Crystal & Functional & VBM of the film relative to the substrate [eV] & CBM of the film relative to the substrate [eV] \\
\hline
InPS4(100) with a BaZrO3(100) overlayer & r2SCAN+rVV10 with HSE06 band edges & 2.02 & 3.23 \\
hexagonal MoTe2(0001) with a CaBr2(110) overlayer & r2SCAN+rVV10 with HSE06 band edges & -3.01 & 1.66 \\
TiO2(100) (P42/mnm) with a Ba2ZrO4(001) overlayer & r2SCAN+rVV10 with HSE06 band edges & 2.14 & 3.38 \\
GeSe(100) with a Bi2O2S(021) overlayer & r2SCAN+rVV10 with HSE06 band edges & -1.40 & -1.40 \\
SiO2(100) (P41212) with a BaTe2(112) overlayer & r2SCAN+rVV10 with HSE06 band edges & 3.98 & -2.50 \\
Ba4Ta2O9(0001) with an AlP(110) overlayer & r2SCAN+rVV10 with HSE06 band edges & 0.707 & -2.63 \\
BP(110) with a CaSe(100) overlayer & r2SCAN+rVV10 with HSE06 band edges & 0.662 & 1.56 \\
Ba3W2O9(01-12) with a LiB3O5(100) overlayer & r2SCAN+rVV10 with HSE06 band edges & -0.0515 & 3.44 \\